DFT results

Q: What does PBEsol+DMFT give for trigonal palladium copper telluride PdCu2Te6 (P-31m) (+1% isotropic strain within the (0001) plane)?
A: The electronic specific heat coefficient is 10.629 mJ/(mol K²).